We ran r2SCAN with HSE06 band edges on the point defect F_O in cubic antiperovskite Ca3GeO (in the growth that favours it most) (remark: further charges may be stable) and found that its formation energy with Fermi level at valence band top (charge +1) is 0.54 eV and its formation energy with Fermi level at valence band top (charge 0) is 1.02 eV.